DFT results

r²SCAN predicts that NiIrP [Pnma] has a G of 41 GPa and an E-modulus of 117 GPa.
r²SCAN predicts that ZrTa₂Ir₂Ga₂ [R3̄m] has a G of 78.5 GPa, an E-modulus of 203 GPa, a Poisson ratio of 0.29, a density of 12.7 g cm⁻³, a bulk modulus −V(∂P/∂V) of 159 GPa and an elastic anisotropy index Aᵁ of 0.34.
r²SCAN predicts that Pd₇Ga [Fm3̄m] has a G of 45.4 GPa, an E-modulus of 126 GPa, a Poisson ratio of 0.39, a density of 11.5 g cm⁻³, a bulk modulus −V(∂P/∂V) of 183 GPa and an elastic anisotropy index Aᵁ of 1.2.
r²SCAN predicts that Cd₂SnSiN₄ [Pmn2₁] has a G of 65 GPa and an E-modulus of 172 GPa.
r²SCAN predicts that Ca₂Rh₁₂Ge₇ [P6̄] has a G of 65.6 GPa, an E-modulus of 175 GPa, a Poisson ratio of 0.33, a density of 9.24 g cm⁻³, a bulk modulus −V(∂P/∂V) of 176 GPa and an elastic anisotropy index Aᵁ of 0.32.
r²SCAN gives Re₅Tc₄Ge [Amm2] a G of 116 GPa and an E-modulus of 311 GPa.
r2SCAN+U gives CrAsO4 [I41md] a G of 122 GPa, an E-modulus of 309 GPa, a Poisson ratio of 0.27, a density of 5.51 g cm⁻³, a bulk modulus −V(∂P/∂V) of 218 GPa and an elastic anisotropy index Aᵁ of 2.6.
r²SCAN predicts that Ga2Si2O7 [P21/c] has a G of 71 GPa and an E-modulus of 181 GPa.
r²SCAN predicts that LaMoGe₃ [P6₃/mmc] has a G of 75 GPa and an E-modulus of 186 GPa.
r²SCAN gives ZnS [P3m1] a G of 35.7 GPa, an E-modulus of 93.0 GPa, a Poisson ratio of 0.30, a density of 4.13 g cm⁻³, a bulk modulus −V(∂P/∂V) of 78.4 GPa and an elastic anisotropy index Aᵁ of 0.16. In the lab, ZnS (F-43m) shows a Young's modulus of 74 GPa (polycrystal, CVD, treated at high temperature and pressure). In the lab, ZnS (cubic, F-43m) shows a bulk modulus of 78 GPa (polycrystal, 293 K, isotropic average from single-crystal data). In the lab, ZnS (phase not stated) shows a shear modulus of 33 GPa (ceramic, 293 K, polycrystal average computed from measured single-crystal data), a Poisson's ratio of 0.29 (FLIR grade) and a density of 3980 kg/m³ (298 K).
r²SCAN predicts that Mg2PtSn [P63/mmc] has a G of 41.3 GPa, an E-modulus of 108 GPa, a Poisson ratio of 0.31, a density of 7.72 g cm⁻³, a bulk modulus −V(∂P/∂V) of 91.7 GPa and an elastic anisotropy index Aᵁ of 1.0.
r²SCAN predicts that Mg₄Ni₇Ge₆ [Im3̄m] has a G of 77.6 GPa, an E-modulus of 192 GPa, a Poisson ratio of 0.24, a density of 6.66 g cm⁻³, a bulk modulus −V(∂P/∂V) of 121 GPa and an elastic anisotropy index Aᵁ of 0.00.
r²SCAN gives Sm3Ni6Ga2 [Im-3m] a G of 49.5 GPa, an E-modulus of 128 GPa, a Poisson ratio of 0.29, a density of 8.81 g cm⁻³, a bulk modulus −V(∂P/∂V) of 103 GPa and an elastic anisotropy index Aᵁ of 0.38.
r²SCAN predicts that ordered Ga₀.₃₇₅Al₀.₆₂₅ [Cmmm] has a G of 16.0 GPa, an E-modulus of 45.1 GPa, a Poisson ratio of 0.40, a density of 4.37 g cm⁻³, a bulk modulus −V(∂P/∂V) of 78.2 GPa and an elastic anisotropy index Aᵁ of 0.80.
r²SCAN gives Mg4Ir7Si6 [Im-3m] a G of 91.2 GPa, an E-modulus of 236 GPa, a Poisson ratio of 0.29, a density of 10.6 g cm⁻³, a bulk modulus −V(∂P/∂V) of 189 GPa and an elastic anisotropy index Aᵁ of 0.09.
r²SCAN gives moganite (SiO₂) a G of 29.3 GPa, an E-modulus of 63.9 GPa, a Poisson ratio of 0.09, a density of 2.63 g cm⁻³, a bulk modulus −V(∂P/∂V) of 25.1 GPa and an elastic anisotropy index Aᵁ of 1.2. In the lab, SiO2 (amorphous) shows a bulk modulus of 36 GPa (293 K, vitreous silica aged at 1000 C). In the lab, SiO2 (amorphous, fused silica) shows a shear modulus of 31.2 GPa (listed as c44 of the isotropic solid) and a Young's modulus of 73.1 GPa (298 K). In the lab, SiO2 (amorphous, vitreous) shows a Poisson's ratio of 0.17 (298 K). In the lab, SiO2 (α tridymite, C2/c) shows a density of 2270 kg/m³.
r²SCAN predicts that Sc₆Ir₂O [P2₁/c] has a G of 35.3 GPa, an E-modulus of 94.3 GPa, a Poisson ratio of 0.34, a density of 6.65 g cm⁻³, a bulk modulus −V(∂P/∂V) of 92.7 GPa and an elastic anisotropy index Aᵁ of 0.61.
r²SCAN gives Zr8C4N3 [C2/m] a G of 153 GPa, an E-modulus of 373 GPa, a Poisson ratio of 0.22, a density of 6.73 g cm⁻³, a bulk modulus −V(∂P/∂V) of 221 GPa and an elastic anisotropy index Aᵁ of 0.00.
r2SCAN+U gives Mg₁₄FeCrO₁₆ [Pmmm] a G of 118 GPa, an E-modulus of 286 GPa, a Poisson ratio of 0.21, a density of 3.86 g cm⁻³, a bulk modulus −V(∂P/∂V) of 167 GPa and an elastic anisotropy index Aᵁ of 0.20.
r²SCAN predicts that V₄O₅(AsO₄)₂ [P1] has a G of 68.6 GPa, an E-modulus of 170 GPa, a Poisson ratio of 0.24, a density of 4.46 g cm⁻³, a bulk modulus −V(∂P/∂V) of 107 GPa and an elastic anisotropy index Aᵁ of 0.37.
r²SCAN gives BaRh₂GaP [I4mm] a G of 45.0 GPa, an E-modulus of 112 GPa, a Poisson ratio of 0.25, a density of 7.11 g cm⁻³, a bulk modulus −V(∂P/∂V) of 65.1 GPa and an elastic anisotropy index Aᵁ of 1.1.
r²SCAN predicts that InTiIrO6 [P42nm] has a G of 89.5 GPa, an E-modulus of 237 GPa, a Poisson ratio of 0.32, a density of 7.33 g cm⁻³, a bulk modulus −V(∂P/∂V) of 222 GPa and an elastic anisotropy index Aᵁ of 1.7.
r²SCAN gives LaAg₂Zn₂ [I4/mmm] a G of 17.7 GPa, an E-modulus of 49.2 GPa, a Poisson ratio of 0.39, a density of 7.75 g cm⁻³, a bulk modulus −V(∂P/∂V) of 74.5 GPa and an elastic anisotropy index Aᵁ of 1.0.
r2SCAN+rVV10 predicts that Ca₂InSbAs [P2₁/m] has a G of 28.5 GPa, an E-modulus of 71.7 GPa, a Poisson ratio of 0.26, a density of 4.78 g cm⁻³, a bulk modulus −V(∂P/∂V) of 49.4 GPa and an elastic anisotropy index Aᵁ of 0.26.